With HSE06 hybrid DFT, we obtain for rhombohedral Ca2TmBiO6 in R3, No. 146 (remark: 4f levels left out) a calculated band-gap energy of 3.7 eV.